{"compound": "delta-BiB3O6", "system": "F at the O position (F_{O}), Wyckoff site 4a, (x, y, z) = (0.21, 0.31, 0.54), atomic chemical potentials minimizing the defect formation energy", "method": "r2SCAN with HSE06 band edges", "remark": "further charges may be stable", "formation energy (EF = Eg/2) [eV]": 0.15}
{"compound": "β-Si3N4", "system": "Sn at the Si position (Sn_{Si}), growth conditions most conducive to defect formation", "method": "r2SCAN with HSE06 band edges", "formation energy (EF = Eg/2) [eV]": 2.90}
{"compound": "zinc-blende InP", "space_group": "F-43m, #216", "system": "Co at the In position (Co_{In}), growth conditions most conducive to defect formation", "method": "r2SCAN+rVV10 with HSE06 band edges", "remark": "further charges may be stable", "formation energy (EF = Eg/2) [eV]": 1.72}
{"compound": "Te2SO7", "space_group": "Pmn21, #31", "system": "C at the O position (C_{O}), Wyckoff site 2a, (x, y, z) = (0, 0.36, 0.78), atomic chemical potentials minimizing the defect formation energy", "method": "r2SCAN+rVV10 with HSE06 band edges", "remark": "The perfect crystal gains by a distortion that a defect or a carrier set off in another calculation, so it is probably unstable at 0 K, and these numbers are for the undistorted form", "formation energy (EF = Eg/2) [eV]": 4.32}
{"compound": "ordered RbSbSe1.5S0.5", "space_group": "P1, #1", "system": "Te at the Sb position (Te_{Sb}), Wyckoff site 1a, (x, y, z) = (0.57, 0.44, 0.99), atomic chemical potentials minimizing the defect formation energy", "method": "r2SCAN+rVV10 with HSE06 band edges", "formation energy (EF = Eg/2) [eV]": 0.33}
{"compound": "MgHgO2", "space_group": "R-3m", "system": "interstitial Hg, in equilibrium with the phases into which the crystal would decompose", "method": "r2SCAN with HSE06 band edges", "formation energy (EF = Eg/2) [eV]": 4.60}
{"compound": "BaSc2Si3O10", "space_group": "P21/m, #11", "system": "O vacancy (V_{O}), Wyckoff position 4f (0.46, 0.14, 0.17), growth conditions most favorable for the defect", "method": "r2SCAN with HSE06 band edges", "remark": "further charges may be stable", "formation energy (EF = Eg/2) [eV]": 0.28}
{"compound": "triclinic CaSi2O5", "system": "C at the O position (C_{O}), Wyckoff 2i, x = 0.07, y = 0.2, z = 0.39, growth conditions giving the defect its lowest formation energy", "method": "r2SCAN with HSE06 band edges", "remark": "further charges may be stable", "formation energy (EF = Eg/2) [eV]": 4.22}
{"compound": "NaInSnS4", "space_group": "I-4, #82", "system": "F at the S position (F_{S}), growth conditions most conducive to defect formation", "method": "r2SCAN+rVV10 with HSE06 band edges", "remark": "further charges may be stable", "formation energy (EF = Eg/2) [eV]": 0.73}
{"compound": "Sr2ZnSbP", "space_group": "P21/m, #11", "system": "La at the Sr position (La_{Sr}), 2e site at (0.23, 0.25, 0.97), most favorable growth conditions for the defect", "method": "r2SCAN+rVV10 with HSE06 band edges", "formation energy (EF = Eg/2) [eV]": 0.51}
{"compound": "CoSbS", "space_group": "Pbca, #61", "system": "Se at the S position (Se_{S}), growth conditions most conducive to defect formation", "method": "r2SCAN with HSE06 band edges", "formation energy (EF = Eg/2) [eV]": 0.15}
{"compound": "alpha-BaZn2As2", "system": "O at the As position (O_{As}), 4c position, (x, y, z) = (0.35, 0.25, 0.04), growth chemical potentials minimizing the defect's E_form", "method": "r2SCAN with HSE06 band edges", "formation energy (EF = Eg/2) [eV]": 1.53}
{"compound": "ScGeSbO6", "space_group": "P42nm, #102", "system": "Zr at the Sc position (Zr_{Sc}), growth conditions most conducive to defect formation", "method": "r2SCAN with HSE06 band edges", "remark": "further charges may be stable", "formation energy (EF = Eg/2) [eV]": -0.04}
{"compound": "RbTi2Br9", "space_group": "P2/c, #13", "system": "O at the Br position (O_{Br}), Wyckoff 2f, x = 0.5, y = 0.46, z = 0.25, chemical potentials from the competing phases the host would decompose into", "method": "r2SCAN+rVV10 with HSE06 band edges", "formation energy (EF = Eg/2) [eV]": 1.61}
{"compound": "HgGa4As4Se", "space_group": "R3m, #160", "system": "La at the Hg position (La_{Hg}), growth conditions most conducive to defect formation", "method": "r2SCAN+rVV10 with HSE06 band edges", "formation energy (EF = Eg/2) [eV]": 1.97}
{"compound": "YSbS3", "space_group": "P21/m, #11", "system": "Sb self-interstitial (Sb_{i}), growth conditions most conducive to defect formation", "method": "r2SCAN+rVV10 with HSE06 band edges", "remark": "further charges may be stable", "formation energy (EF = Eg/2) [eV]": 1.67}
{"compound": "Mg5(BO3)3F", "space_group": "Pnma, #62", "system": "N at the O position (N_{O}), 8d (0.05, 0.55, 0.74), at the defect's most favourable chemical potentials", "method": "r2SCAN with HSE06 band edges", "formation energy (EF = Eg/2) [eV]": 2.14}
{"compound": "β-BaZrF6", "system": "K at the Ba position (K_{Ba}), growth conditions most conducive to defect formation", "method": "r2SCAN with HSE06 band edges", "remark": "further charges may be stable", "formation energy (EF = Eg/2) [eV]": -1.17}
{"compound": "marcasite FeTe2", "system": "Se at the Te position (Se_{Te}), growth conditions most conducive to defect formation", "method": "r2SCAN with HSE06 band edges", "formation energy (EF = Eg/2) [eV]": 0.47}
{"compound": "BiI3", "space_group": "P-31m, #162", "system": "F at the I position (F_{I}), host decomposition products as atomic reservoirs", "method": "r2SCAN+rVV10 with HSE06 band edges", "remark": "further charges may be stable", "formation energy (EF = Eg/2) [eV]": 0.59}
{"compound": "Bi2Si3O9", "space_group": "P63/m, #176", "system": "N at the O position (N_{O}), Wyckoff 12i, x = 0.08, y = 0.66, z = 0.61, growth conditions giving the defect its lowest formation energy", "method": "r2SCAN with HSE06 band edges", "formation energy (EF = Eg/2) [eV]": 2.91}
{"compound": "Na3SmBr6", "space_group": "R-3, #148", "system": "Na self-interstitial (Na_{i}), growth conditions most conducive to defect formation", "method": "r2SCAN+rVV10 with HSE06 band edges", "remark": "further charges may be stable", "formation energy (EF = Eg/2) [eV]": -1.06}
{"compound": "LiTaF6", "space_group": "R-3", "system": "F vacancy, in the growth that favours it most", "method": "r2SCAN with HSE06 band edges", "formation energy (EF = Eg/2) [eV]": -0.59}
{"compound": "pyrochlore Sc2Si2O7", "space_group": "Fd-3m", "system": "interstitial Si, in the growth that favours it most", "method": "r2SCAN with HSE06 band edges", "remark": "further charges may be stable", "formation energy (EF = Eg/2) [eV]": 3.35}